Calculated properties

Within r2SCAN+U, thallium cobaltinitrite [Fm3̄] is found to have an asymmetry parameter of the electric field gradient at O of 0.60, an O quadrupolar coupling constant CQ (absolute value) of 12.8 MHz and a highest O NQR frequency of 3.60 MHz. Within r2SCAN+U, LaMn₃Rh₄O₁₂ [Im3̄] is found to have an asymmetry parameter of the electric field gradient at Rh of 0.00, an oxygen electric field gradient (Vzz) of -11.0 ×10²¹ V/m², an asymmetry parameter of the electric field gradient at O of 0.61, an O quadrupolar coupling constant CQ (absolute value) of 6.81 MHz and a highest O NQR frequency of 1.92 MHz. BaIn₄F₁₂ [Im3̄m] was studied in r2SCAN meta-GGA, where its asymmetry parameter of the electric field gradient at F equals 0.21. Within r2SCAN meta-GGA, AgAu₅Zn₈ [I4̄] is found to have an asymmetry parameter of the electric field gradient at Ag of 0.00. Within r2SCAN+U, LiSrNiF₆ [P3̄1c] is found to have an asymmetry parameter of the electric field gradient at Ni of 0.00, a Ni quadrupolar coupling constant CQ (absolute value) of 65.6 MHz, a highest Ni NQR frequency of 32.8 MHz, a fluorine electric field gradient (Vzz) of 8.91 ×10²¹ V/m² and an asymmetry parameter of the electric field gradient at F of 0.25.